According to DFT (r2SCAN), LiInSi2O6 (C2/c) has a computed smallest valence-to-conduction band separation at the same k-point of 4.71 eV.

At the hybrid DFT (HSE06) level, TlAs4O6I (P6/mmm) shows a computed smallest valence-to-conduction band separation at the same k-point of 4.25 eV.

At the hybrid DFT (HSE06) level, cubic Rb2Be2O3 (I213) shows a computed smallest valence-to-conduction band separation at the same k-point of 4.18 eV, a theoretical density of 3.38 g/cm³ and an energy relative to the most stable decomposition products of 74 meV per atom.

According to hybrid DFT (HSE06), monoclinic LiAl(CN2)2 (C2/m) has a computed smallest valence-to-conduction band separation at the same k-point of 5.13 eV and a theoretical density of 2.41 g/cm³.

Experimentally, CuAlTe2 (I-42d) has a band gap of 2.06 eV. At the hybrid DFT (HSE06) level, chalcopyrite copper aluminum telluride shows a computed smallest valence-to-conduction band separation at the same k-point of 2.20 eV.

At the r2SCANh level, rhombohedral rubidium magnesium trifluoride (R-3) shows a computed smallest valence-to-conduction band separation at the same k-point of 8.32 eV and a theoretical density of 3.50 g/cm³.

At the hybrid DFT (HSE06) level, triclinic LiHg(BF4)F2 (P1) shows a computed smallest valence-to-conduction band separation at the same k-point of 6.73 eV.

According to hybrid DFT (HSE06), orthorhombic CsAgPO4 (Cmme) has a computed smallest valence-to-conduction band separation at the same k-point of 2.07 eV and a theoretical density of 4.42 g/cm³.